DFT results

In4Al3Sb4As3 in R3m
functional: DFT-r2SCAN
E_form: -0.30 eV per atom

MoInO4 in P21/c
functional: DFT-PBEsol
remark: doubtful
E_form: -1.83 eV per atom

SrPt2AlGe in P4/nmm
functional: DFT-HSE06
remark: doubtful: it includes the strain energy of another functional's geometry
E_form: -0.98 eV per atom

Mg3Pt12In in P4/mmm
functional: DFT-r2SCAN
E_form: -0.58 eV per atom